First-principles data

MgF2(110) [P4_2/mnm]/YF3(010) [Pnma] heterojunction by r²SCAN+rVV10 with HSE06 band edges -> valence offset (film less substrate) 0.118 eV, conduction offset (film less substrate) -0.565 eV
NaF(100) [Fm-3m]/MgV2O6(001) [C2/m] heterojunction by r²SCAN+rVV10 with HSE06 band edges -> valence offset (film less substrate) -2.00 eV, conduction offset (film less substrate) 2.85 eV
LaCuOS(102) [P4/nmm]/CuInSe2(110) [I-42d] heterojunction by r²SCAN+rVV10 with HSE06 band edges -> valence offset (film less substrate) -0.145 eV, conduction offset (film less substrate) 1.97 eV
Ca3SnO(100) [Pm-3m]/HfO2(001) [P4_2/nmc] heterojunction by r²SCAN+rVV10 with HSE06 band edges -> valence offset (film less substrate) 5.80 eV, conduction offset (film less substrate) -0.259 eV
P-4m2 InGaP2(001) [zincblende (100)] on Pa-3 FeS2(100) by r²SCAN+rVV10 with HSE06 band edges -> valence offset (film less substrate) 1.13 eV, conduction offset (film less substrate) 0.67 eV
AlP(110) [F-43m]/SrN6(001) [Fddd] heterojunction by r²SCAN+rVV10 with HSE06 band edges -> valence offset (film less substrate) 2.28 eV, conduction offset (film less substrate) -0.37 eV
MgAl2O4(110) [Fd-3m]/CsF(110) [Fm-3m] heterojunction, fit 2 by r²SCAN+rVV10 with HSE06 band edges -> valence offset (film less substrate) 0.956 eV, conduction offset (film less substrate) 0.880 eV
CuGaTe2(110) [I-42d]/CuAlTe2(110) [I-42d] heterojunction, fit 3 by r²SCAN+rVV10 with HSE06 band edges (remark: this method missed its lab check) -> valence offset (film less substrate) 0.31 eV, conduction offset (film less substrate) -0.60 eV
CuGaTe2(110) [I-42d]/AgInSe2(110) [I-42d] heterojunction by r²SCAN+rVV10 with HSE06 band edges (remark: not checked against measurements) -> valence offset (film less substrate) 0.71 eV, conduction offset (film less substrate) 1.02 eV
ZnIn2Se4(100) [I-4]/BaSrTi2O6(110) [I4mm] [perovskite (100)] heterojunction by r²SCAN+rVV10 with HSE06 band edges -> valence offset (film less substrate) -1.58 eV, conduction offset (film less substrate) -3.07 eV
AlP(110) [F-43m]/Au2O3(010) [Fdd2] heterojunction by r²SCAN+rVV10 with HSE06 band edges -> valence offset (film less substrate) 1.17 eV, conduction offset (film less substrate) 0.939 eV
BaZnOS(010) [Cmcm]/InSbS3(001) [Pnma] heterojunction by r²SCAN+rVV10 with HSE06 band edges -> valence offset (film less substrate) 0.03 eV, conduction offset (film less substrate) 1.25 eV
ZnSiN2(010) [Pna2_1]/CaCO3(10-14) [R-3c] heterojunction by r²SCAN+rVV10 with HSE06 band edges -> valence offset (film less substrate) 1.43 eV, conduction offset (film less substrate) -0.82 eV
P4/nmm LaOF(101) on Pnma CaH2(001) by r²SCAN+rVV10 with HSE06 band edges -> valence offset (film less substrate) -1.49 eV, conduction offset (film less substrate) 0.773 eV
Ca3BiN(110) [Pm-3m]/TiCoSb(110) [F-43m] heterojunction by r²SCAN+rVV10 with HSE06 band edges -> valence offset (film less substrate) 0.296 eV, conduction offset (film less substrate) -0.395 eV
C2/c LaNbO4(010) on I41/amd TbPO4(110) by r²SCAN+rVV10 with HSE06 band edges (remark: 4f levels left out) -> valence offset (film less substrate) 0.10 eV, conduction offset (film less substrate) -2.54 eV
R-3 BaSnF6(10-10) on P21 HfZrO4(001) [ferroelectric hafnia (100)] by r²SCAN+rVV10 with HSE06 band edges -> valence offset (film less substrate) -3.32 eV, conduction offset (film less substrate) -1.29 eV
Cu3NbSe4(100) [P-43m]/Si(100) [Fd-3m] heterojunction by r²SCAN+rVV10 with HSE06 band edges -> valence offset (film less substrate) -0.693 eV, conduction offset (film less substrate) 0.340 eV
MgGeN2(100) [Pna2_1]/ZrSe2(0001) [P-3m1] heterojunction by r²SCAN+rVV10 with HSE06 band edges -> valence offset (film less substrate) -1.03 eV, conduction offset (film less substrate) 2.29 eV
Pnma CaH2(011) on P21/c Ca3WO6(10-1) by r²SCAN+rVV10 with HSE06 band edges -> valence offset (film less substrate) 1.59 eV, conduction offset (film less substrate) 1.10 eV
Y2O3(110) [Ia-3]/Lu2O3(110) [Ia-3] heterojunction by r²SCAN+rVV10 with HSE06 band edges -> valence offset (film less substrate) -0.328 eV, conduction offset (film less substrate) -0.365 eV
CaZrO3(010) [Pnma]/BaTiO3(100) [P4mm] heterojunction by r²SCAN+rVV10 with HSE06 band edges -> valence offset (film less substrate) -0.530 eV, conduction offset (film less substrate) 1.82 eV
MgIn2S4(100) [Fd-3m]/SrTiO3(100) [Pm-3m] heterojunction by r²SCAN+rVV10 with HSE06 band edges -> valence offset (film less substrate) 0.769 eV, conduction offset (film less substrate) 0.160 eV
AlP(110) [F-43m]/GaN(11-20) [P6_3mc] heterojunction by r²SCAN+rVV10 with HSE06 band edges -> valence offset (film less substrate) 1.00 eV, conduction offset (film less substrate) 0.0688 eV
Na2Te(111) [Fm-3m]/GaSb(111)A [F-43m] heterojunction by r²SCAN+rVV10 with HSE06 band edges -> valence offset (film less substrate) -1.51 eV, conduction offset (film less substrate) 0.594 eV
I-42d CuInSe2(101) on I-42d AgGaSe2(101) by r²SCAN+rVV10 (remark: not checked against measurements) -> valence offset (film less substrate) 0.55 eV, conduction offset (film less substrate) -0.25 eV
I4/mmm Ba2ZnN2(101) on P-3m1 Nd2O2S(0001) by r²SCAN+rVV10 with HSE06 band edges (remark: 4f levels left out) -> valence offset (film less substrate) 0.85 eV, conduction offset (film less substrate) -1.86 eV
Fm-3m PbS(110) on F-43m BAs(110) by r²SCAN+rVV10 with HSE06 band edges -> valence offset (film less substrate) 0.0341 eV, conduction offset (film less substrate) -1.28 eV
Sr2Ge(100) [Pnma]/La2SiO5(10-1) [P2_1/c] heterojunction by r²SCAN+rVV10 with HSE06 band edges -> valence offset (film less substrate) 4.28 eV, conduction offset (film less substrate) -1.18 eV
TiO2(112) [I4_1/amd]/As2Te3(001) [C2/m] heterojunction by r²SCAN+rVV10 with HSE06 band edges -> valence offset (film less substrate) -3.32 eV, conduction offset (film less substrate) -0.395 eV
Cu2SiSe3(010) [Cc]/Si(110) [Fd-3m] heterojunction by r²SCAN+rVV10 with HSE06 band edges -> valence offset (film less substrate) -0.0388 eV, conduction offset (film less substrate) 0.259 eV
Ba2OTe(001) [P4/nmm]/Si(100) [Fd-3m] heterojunction by r²SCAN+rVV10 with HSE06 band edges -> valence offset (film less substrate) -1.44 eV, conduction offset (film less substrate) -0.14 eV